r2SCAN with HSE06's shift predicts that amorphous Ge12Te70Se18 (remark: a learned potential made the glass) has a refractive index at 1550 nm of 4.302.